Calculations on Mg2CdAs2 [P-4m2] with MACE-MPA-0 (machine-learned potential) yield a volume of the unit cell (Z = 1) of 111.1 Å³ and a volume per atom of 22.23 Å³.

Calculations on monoclinic MnNi5 [C2/m, monoclinic] with MACE-MPA-0 (machine-learned potential) yield a unit-cell volume of 135.1 Å³, a number of atoms in the cell of 12 and a volume per atom of 11.26 Å³.